First-principles data

[DFT-r2SCAN] NaRh2O4 (Pnma): energy above hull = 0.0 meV/atom, cohesive energy = 4.54 eV/atom, states at Fermi level = 0.18 per eV per atom, unenhanced Sommerfeld coefficient = 2.87 mJ/(mol K²), density = 6.63 g/cm³
[r2SCAN+rVV10] Ba2La2Sb2O (I4/mmm): energy above hull = 18 meV/atom, cohesive energy = 4.87 eV/atom, states at Fermi level = 0.68 per eV per atom, unenhanced Sommerfeld coefficient = 11.20 mJ/(mol K²), density = 5.96 g/cm³, formation energy with spin-orbit coupling = -1.825 eV/atom
[DFT-r2SCAN] ordered SrIn0.5Al0.5 (Amm2): energy above hull = 48 meV/atom, cohesive energy = 2.77 eV/atom, states at Fermi level = 0.55 per eV per atom, unenhanced Sommerfeld coefficient = 2.58 mJ/(mol K²), density = 3.84 g/cm³
[DFT-r2SCAN] YCoAs2 (P4/nmm): energy above hull = 130 meV/atom, cohesive energy = 4.53 eV/atom, states at Fermi level = 0.53 per eV per atom, unenhanced Sommerfeld coefficient = 5.00 mJ/(mol K²), density = 6.80 g/cm³